Computed values

Formula	Symmetry	Method	Result
LuSbO$_4$	I4$_1$/amd	DFT (r2SCAN)	unit cell volume (24 atoms) 340.5 Å³
SrCdAl$_2$Sb	P3m1	PET-OMAD-S (machine-learned potential)	unit cell volume 135.0 Å³; number of formula units Z 1
CuAgCrO$_4$	I$\bar{4}$	DFT-PBEsol	cell volume (14 atoms) 202.9 Å³
Cd$_6$Se$_5$Te	P31m	DFT-PBEsol	unit cell volume 347.1 Å³; number of formula units Z 1
Pd$_2$AuBi	Fm$\bar{3}$m	PET-OMat-S (machine-learned potential)	volume of the unit cell 299.2 Å³; number of formula units Z 4
SnF$_4$	I4$_1$/amd	r²SCAN+rVV10	volume of the unit cell (Z = 4) 231.2 Å³
InAl$_3$P$_2$As$_2$	R3m	DFT-PBEsol	unit-cell volume (hexagonal axes) 547.8 Å³; number of formula units Z 3
LaP$_5$O$_{14}$	P2$_1$/c	DFT (r2SCAN)	unit cell volume 1064 Å³; number of formula units Z 4; volume per atom 13.30 Å³
CaZrN$_2$	P4/nmm	DFT-PBEsol	volume of the unit cell 126.2 Å³; number of atoms in the cell 8
Li$_2$MgO$_2$	P$\bar{3}$m1	r²SCAN+rVV10	volume of the unit cell 41.80 Å³; number of atoms in the cell 5
TaWMoRu	F$\bar{4}$3m	AM05	cell volume (16 atoms) 246.9 Å³
CoCu4	P-1	EAM (force field)	cell volume 58.44 Å³; number of formula units Z 1
CaMg3Si4O12	C2	DFT (r2SCAN)	unit-cell volume (Z = 2) 433.2 Å³
inverse trirutile Cr$_2$WO$_6$	-	r²SCAN+U	volume of the unit cell (18 atoms) 187.2 Å³
Ba2AuN	R-3m	DFT-PBEsol	volume of the unit cell (hexagonal axes) 322.2 Å³; number of formula units Z 3
CaTiPb$_2$O$_6$	P4mm	DFT (r2SCAN)	volume of the conventional unit cell (Z = 1) 141.1 Å³
YB$_6$	Pm$\bar{3}$m	DFT (LDA)	cell volume (7 atoms) 65.76 Å³
HfRuCoAl	F-43m	MACE-MPA-0 (machine-learned potential)	unit cell volume (16 atoms) 233.2 Å³
chalcopyrite CdGeP$_2$	-	r²SCANh	conventional cell volume 357.1 Å³; number of formula units Z 4
AuAg$_2$Zn	I$\bar{4}$m2	HSEsol	conventional cell volume 129.1 Å³; number of atoms in the cell 8
black orthorhombic CsPbI$_3$	-	r²SCAN+D3	unit-cell volume (20 atoms) 948.0 Å³
Nb8Pd	I4/mmm	DFT-PBEsol	cell volume (18 atoms) 309.2 Å³; volume per atom 17.18 Å³
Y$_4$Bi$_3$	I$\bar{4}$3d	r²SCAN+rVV10	volume of the unit cell (Z = 4) 821.0 Å³; volume per atom 29.32 Å³
Y3InS	Pm-3m	optB86b-vdW	unit cell volume 134.7 Å³; number of atoms in the cell 5